Computed values

| Crystal | Symmetry | System | Functional | Result |
|---|---|---|---|---|
| (110) NaGe3P3 surface | Pmc2_1 | outermost layer P, subsurface Na | r2SCAN meta-GGA | change in distance of the outermost P atoms from the slab midplane on relaxation 0.13 angstrom |
| (100) Gd2NCl3 surface | Pbcn | outermost layer Cl, subsurface Gd | r2SCAN meta-GGA | change in distance of the outermost Cl atoms from the slab midplane on relaxation 0.01 angstrom |
| (001) MnAu2 surface | I4/mmm | outermost layer Au, subsurface Mn | r2SCAN meta-GGA | change in distance of the outermost Au atoms from the slab midplane on relaxation 0.02 angstrom |
| (100) bismuth-IV surface | - | outermost layer Bi, subsurface 2 Bi | r2SCAN+rVV10 | change in distance of the outermost Bi atoms from the slab midplane on relaxation -0.12 angstrom |
| (010) calcium pyrotantalate surface | Cmc2_1 | outermost layer CaO, subsurface O | r2SCAN meta-GGA | change in distance of the outermost O atoms from the slab midplane on relaxation -0.02 angstrom; change in distance of the outermost Ca atoms from the slab midplane on relaxation -0.65 angstrom |
| HoIr2 | Fd-3m | (111) surface, ending in half a plane of Ir over Ho | r2SCAN meta-GGA | change in distance of the outermost Ir atoms from the slab midplane on relaxation -0.09 angstrom |
| (011) BaNiSi2 surface | Pmmn | outermost layer Ba, subsurface Si | r2SCAN meta-GGA | change in distance of the outermost Ba atoms from the slab midplane on relaxation -0.03 angstrom |
| (10-11) Mn3Fe2Si3 surface | P6_3/mcm | outermost layer Mn, subsurface FeSi | r2SCAN meta-GGA | change in distance of the outermost Mn atoms from the slab midplane on relaxation -0.19 angstrom |
| Pd2Se | C2/c | (010) surface, ending in Se over 2 Pd | r2SCAN meta-GGA | change in distance of the outermost Se atoms from the slab midplane on relaxation 0.33 angstrom |
| Mn2VAl | Fm-3m | (110) surface, ending in Mn2VAl over Mn2VAl | r2SCAN meta-GGA | change in distance of the outermost Mn atoms from the slab midplane on relaxation 0.01 angstrom; change in distance of the outermost V atoms from the slab midplane on relaxation -0.06 angstrom; change in distance of the outermost Al atoms from the slab midplane on relaxation -0.03 angstrom |
| (100) NdPS surface | Pnma | outermost layer P, subsurface NdS | r2SCAN meta-GGA | change in distance of the outermost P atoms from the slab midplane on relaxation -0.10 angstrom |
| (102) Sc2PdCu surface | P4/mmm | outermost layer Sc2PdCu, subsurface Sc2PdCu | r2SCAN meta-GGA | change in distance of the outermost Sc atoms from the slab midplane on relaxation 0.02 angstrom; change in distance of the outermost Cu atoms from the slab midplane on relaxation -0.23 angstrom; change in distance of the outermost Pd atoms from the slab midplane on relaxation -0.27 angstrom |